HISS run on La4PdPSe2 [P2/m] finished: unit cell volume = 225.7 Å³, number of atoms in the cell = 8, volume per atom = 28.22 Å³
r²SCAN run on PdPb2 [#225] finished: unit cell volume (12 atoms) = 306.7 Å³, volume per atom = 25.56 Å³
bond-order (force field) run on CdZnTe2 [#160] finished: unit cell volume (hexagonal axes) = 368.1 Å³, number of formula units Z = 3
GGA-PBEsol run on Zr3Ru3Si2Ge [#174] finished: unit cell volume = 141.8 Å³, number of atoms in the cell = 9
HSE run on Ba2Zn2As2O [#139] finished: unit cell volume (14 atoms) = 327.6 Å³
r²SCAN run on MnCoB [#55] finished: unit cell volume = 334.4 Å³, number of atoms in the cell = 36
PET-OMat-S (machine-learned potential) run on cerium(III) vanadium(III) oxide [#221] finished: unit cell volume = 60.90 Å³, number of atoms in the cell = 5
r²SCAN run on Sr3Pr4O9 [#146] finished: unit cell volume (hexagonal axes, Z = 3) = 873.6 Å³
r²SCAN run on Ge8S3SeTe4 [#166] finished: unit cell volume (hexagonal axes, 48 atoms) = 1123 Å³, volume per atom = 23.39 Å³
r²SCAN run on CoAsO4 [#65] finished: unit cell volume (12 atoms) = 106.4 Å³
HSE run on InAlO2 [I-42d] finished: unit cell volume (16 atoms) = 240.2 Å³
LDA run on GaAlO3 [#160] finished: unit cell volume (hexagonal axes, 15 atoms) = 140.1 Å³, volume per atom = 9.341 Å³
LDA run on RhNiCu4 [P4/mmm] finished: unit cell volume = 67.33 Å³, number of formula units Z = 1
r²SCAN run on Mn2FeNi4Cd4 [#123] finished: unit cell volume (11 atoms) = 178.0 Å³
revTPSS run on C15 CaPt2 finished: unit cell volume (Z = 8) = 442.6 Å³
r²SCAN run on CaHf2ZrN4 [#11] finished: unit cell volume (Z = 2) = 197.1 Å³
LDA run on Ta3Ru2Al [#123] finished: unit cell volume (6 atoms) = 93.68 Å³
r²SCAN run on Ca3Cu2Sb3 [#63] finished: unit cell volume (32 atoms) = 782.4 Å³
GGA-PBEsol run on PZT 40/60 [#25] finished: unit cell volume = 336.0 Å³, number of atoms in the cell = 25
r²SCAN run on MnAu4Zn3 [#123] (remark: not the ground state) finished: unit cell volume (Z = 1) = 127.0 Å³, volume per atom = 15.88 Å³
r2SCAN0 run on SrLiP [#194] finished: unit cell volume (6 atoms) = 132.4 Å³, volume per atom = 22.07 Å³
GGA-PBE run on BaLaFe7 [R-3m] finished: unit cell volume (hexagonal axes, Z = 6) = 899.6 Å³, volume per atom = 16.66 Å³
r²SCAN run on Na2ZnCoO4 [#13] finished: unit cell volume (16 atoms) = 160.3 Å³
r2SCAN+rVV10 run on InGaAs2 [#122] finished: unit cell volume = 402.2 Å³, number of atoms in the cell = 16, volume per atom = 25.14 Å³
r2SCAN+D4 run on H3PO2Cl [#1] finished: unit cell volume = 197.3 Å³, number of atoms in the cell = 14
GGA-PBEsol run on Hf2CrN3 [#71] finished: unit cell volume = 127.2 Å³, number of formula units Z = 2
PET-OMAD-S (machine-learned potential) run on Hf3Al3C5 [#194] finished: unit cell volume = 258.5 Å³, number of atoms in the cell = 22, volume per atom = 11.75 Å³
CHGNet 0.3.0+D3(BJ) (machine-learned potential) run on β-CsBiS2 [P21/c] finished: unit cell volume = 513.7 Å³, number of formula units Z = 4, volume per atom = 32.10 Å³
r2SCAN+U+rVV10 run on Cs3Tl3VBr8 [#166] finished: unit cell volume (hexagonal axes, 45 atoms) = 1863 Å³
r²SCAN run on D022 TaGa3 finished: unit cell volume (8 atoms) = 124.4 Å³, volume per atom = 15.55 Å³
r²SCAN run on CsSc2F7 [#65] finished: unit cell volume = 297.4 Å³, number of formula units Z = 2, volume per atom = 14.87 Å³
r²SCAN run on cobalt pyrovanadate [#2] finished: unit cell volume = 259.4 Å³, number of atoms in the cell = 22